First-principles data

## Zr10MoBi5 in I422
r2SCAN results
shear modulus: 50.0 GPa
Young's modulus: 130 GPa
Poisson ratio: 0.30
density: 9.23 g/cm³
hydrostatic bulk modulus: 107 GPa
universal anisotropy index: 0.43

## cubic diamond (carbon), Be–Si complex (Be_C–Si_C)
r2SCAN results
lowest energy found relative to the nearest pair (charge -2, 2.52 Å apart): -2.45 eV
lowest energy found relative to the nearest pair (charge -2, 2.95 Å apart): -2.29 eV
lowest energy found relative to the nearest pair (charge -2, 3.56 Å apart): -2.07 eV

## BaSr₃Sb₂O in I4mm, for T = 600 K
r2SCAN+rVV10 results
median speed (heat carriers along the best direction): 1.7 km/s
median lifetime (heat carriers along the best direction): 4.7 ps

## YNi₂Cu₁₀ in Fmmm
r2SCAN results
absorption of a small sphere in water (400 to 700 nm): 18 μm²/μm³
absorption of a small sphere in water (700 to 1350 nm): 4.2 μm²/μm³